Simulation summary

2H-tantalum disulphide | r2SCAN | slowest magnon speed: 12 km/s